First-principles data

Crystal	Symmetry	Method	Remark	Density of states within about 0.4 eV of the Fermi energy [states/eV per atom]	Spin polarization around the Fermi energy [%]	Largest local magnetic moment (spin contribution) [Bohr magnetons]
orthorhombic Au2NpGe2	Fmmm	PBEsol	not the ground state	1.593	82.70	3.881